First-principles data

With r2SCAN meta-GGA, we obtain for monoclinic SrN₃F (P2₁/m) a hole effective mass along the a axis of 1.8 m_e, an effective hole mass parallel to b of 4.2 m_e and an out-of-plane hole effective mass (⊥ ab) of 40 m_e.